Computed values

r2SCAN predicts that monoclinic Mg3InGa (No. 11) has a nearest neighbours (Mg–Ga) of 2.93 Å and a nearest neighbours (Mg–In) of 3.00 Å.
r2SCAN gives InTaTeO5(TeO3) (Pca21) a nearest neighbours (Ta–O) of 1.89 Å, a nearest neighbours (Te–O) of 1.89 Å and a nearest neighbours (In–O) of 2.15 Å.
r2SCAN gives triclinic K2MgSi4O10 (No. 2) a nearest neighbours (Si–O) of 1.57 Å, a nearest neighbours (Mg–O) of 1.96 Å and a nearest neighbours (K–O) of 2.59 Å.
r²SCAN+rVV10 predicts that monoclinic Tl2IrBr2F4 (No. 12) has a nearest neighbours (Ir–F) of 1.94 Å, a nearest neighbours (Ir–Br) of 2.48 Å and a nearest neighbours (Tl–F) of 2.84 Å.
r2SCAN predicts that cubic MgHfPdPt (No. 216) has a nearest neighbours (Hf–Pd) of 2.80 Å, a nearest neighbours (Mg–Pd) of 2.80 Å and a nearest neighbours (Mg–Pt) of 2.80 Å.
r2SCAN gives monoclinic CsRhH4 (No. 15) a nearest neighbours (Rh–H) of 1.56 Å and a nearest neighbours (Cs–H) of 2.86 Å.
r²SCAN+rVV10 predicts that monoclinic CsTlOsCl6 (No. 5) has a nearest neighbours (Os–Cl) of 2.33 Å, a nearest neighbours (Tl–Cl) of 3.06 Å and a nearest neighbours (Cs–Cl) of 3.37 Å.
r2SCAN predicts that rhombohedral La2HfFe9 (No. 166) has a nearest neighbours (Fe–Fe) of 2.45 Å, a nearest neighbours (Hf–Fe) of 2.92 Å and a nearest neighbours (La–Fe) of 2.99 Å.